{"formula": "ScFe4B", "sg": "P6/mmm, #191", "xc": "r²SCAN", "density [g/cm³]": 6.26, "energy above competing phases [meV/atom]": 87, "cohesive energy [eV/atom]": 4.99, "states at Fermi level [per eV per atom]": 0.38}
{"formula": "Au2InSn", "sg": "Pmmn, #59", "case": "orthorhombic Pmmn starting cell", "xc": "GGA-PBEsol", "lattice constant a [Å]": 4.244, "lattice constant b [Å]": 5.596, "lattice constant c [Å]": 7.432, "density [g/cm³]": 11.80, "mean distance to the nearest neighbour [Å]": 2.805, "shortest distance from Au to another atom [Å]": 2.783}
{"formula": "CsNaPdH2", "sg": "I4mm, #107", "xc": "HSE", "computed band gap [eV]": 0.81}
{"formula": "Ga5BiP4", "sg": "I-4", "xc": "r²SCAN+rVV10", "formation energy [eV per atom]": -0.36}